Computed values

Formula, Symmetry, Functional, Unit-cell volume (12 atoms) [Å³]
ordered BeZn1.5Cd0.5Te3, P1, DFT-r2SCAN, 328.7